Computed values

| formula | symmetry | theory | remark | result |
|---|---|---|---|---|
| Ga<sub>5</sub>AlP<sub>6</sub> | Cm | DFT (PBE) | - | volume of the conventional unit cell (Z = 2) 500.8 Å³ |
| K3NaI4 | Pm-3m | DFT (PBEsol) | - | volume of the conventional unit cell 323.7 Å³; number of atoms in the cell 8 |
| Cu<sub>2</sub>CaGeS<sub>2</sub>Te<sub>2</sub> | P1 | r2SCAN meta-GGA | - | volume of the conventional unit cell 194.2 Å³; number of formula units Z 1 |
| 2H-WS<sub>2</sub> | - | rev-vdW-DF2 | - | volume of the conventional unit cell (Z = 2) 108.0 Å³ |
| Bi7RuO8(NO3)8 | P2 | r2SCAN+rVV10 | - | volume of the conventional unit cell 576.5 Å³; number of atoms in the cell 48; volume per atom 12.01 Å³ |
| SrAgSH | P4/nmm | SevenNet-0 (machine-learned potential) | doubtful: it relaxed to a cell whose proportions differ from the given one's by over 8% | volume of the conventional unit cell (Z = 2) 147.4 Å³ |
| K<sub>3</sub>V<sub>3</sub>C<sub>2</sub>O<sub>12</sub> | P31m | PBE+U | - | volume of the conventional unit cell (20 atoms) 251.2 Å³; volume per atom 12.56 Å³ |
| Y<sub>3</sub>Fe<sub>4</sub>Si<sub>6</sub> | Cmmm | r2SCAN meta-GGA | - | volume of the conventional unit cell (26 atoms) 424.6 Å³ |
| InSb | P-6m2 | TPSS | - | volume of the conventional unit cell (2 atoms) 53.64 Å³ |
| TaNbCo<sub>2</sub>Si<sub>2</sub> | P-4m2 | DFT (PBEsol) | - | volume of the conventional unit cell 86.64 Å³; number of formula units Z 1 |
| SrMg2As2 | P-3m1 | PET-MAD-S 1.6 (machine-learned potential) | - | volume of the conventional unit cell (Z = 1) 125.3 Å³ |
| AlIn | P4/mmm | revPBE | - | volume of the conventional unit cell 45.50 Å³; number of formula units Z 1 |
| Hg<sub>7</sub>Be<sub>8</sub>SnTe<sub>16</sub> | P-4 | r2SCAN+rVV10 | - | volume of the conventional unit cell 900.8 Å³; number of formula units Z 1 |
| RuNi3Cu3Al | R3m | SevenNet-0 (machine-learned potential) | - | volume of the conventional unit cell (hexagonal axes, Z = 3) 287.3 Å³; volume per atom 11.97 Å³ |
| In<sub>5</sub>Ga<sub>2</sub>N<sub>7</sub> | R3m | DFT (PBEsol) | - | volume of the conventional unit cell (hexagonal axes) 601.0 Å³; number of formula units Z 3 |
| Na9ScMo6O24 | R-3 | r2SCAN meta-GGA | - | volume of the conventional unit cell (hexagonal axes, 240 atoms) 3686 Å³ |